DFT results

Formula; Symmetry; Case; Theory; Remark; Effective mass of electrons [m₀]
Pb2STe; R3m, rhombohedral; +0.5% biaxial strain in the (0001) plane; DFT (PBEsol); doubtful; 0.12
BaSrYVO6; I-4, tetragonal; -; LAK; doubtful; 1.16